Computed values

| Compound | Symmetry | Case | Theory | Remark | Result |
|---|---|---|---|---|---|
| AgRhMg4 | P4/mmm, No. 123 | - | MS-B86bl | - | formation energy -0.30 eV per atom |
| BaBiIO6 | P312 | - | r²SCAN shifted to the HSE06 gap | - | refractive index at 589 nm (across c) 2.04; refractive index at 589 nm (along c) 1.89 |
| ordered Mg0.5Zn0.5Te | Pmn2_1, No. 31 | - | r²SCAN | - | powder d 14.8 pm/V; largest d with pump and harmonic polarised alike 29.8 pm/V; Miller ratio 0.105 pm/V |
| Ga4Ni3IrY2 | C222, No. 21 | point defect Pt_Ni (4-fold site), 1 in 9 | HSE | - | density of states within about 0.4 eV of the Fermi level 0.454 states/eV per atom |
| amorphous Hf77Si23 oxynitride with 29% N | - | - | r²SCAN with HSE06's shift | a learned potential made the glass | calculated Tauc gap 4.116 eV; refractive index at 633 nm 2.178 |
| Mg2Pb2SSe3 | P4mm, No. 99 | +1.5% biaxial strain in the (110) plane | M06-SX | - | calculated smallest direct gap 1.778 eV |
| AuAgPd2 | Imma, No. 74 | - | r²SCAN | - | unscreened plasma energy of free electrons 5.66 eV; least unscreened plasma energy over polarisations 5.49 eV; plasmonic quality −ε1/ε2 at 633 nm 0.46; sunlight absorbed by an opaque piece 35 %; daylight through a 10 nm film 30 %; width of hyperbolic range 0.00 eV |
| Sc4AsP2Se | P2/m, No. 10 | - | r²SCAN | - | elastic constant (C11) 184 GPa; elastic constant (C12) 48.1 GPa; elastic constant (C13) 59.5 GPa; elastic constant (C22) 184 GPa; elastic constant (C23) 60.5 GPa; elastic constant (C33) 171 GPa |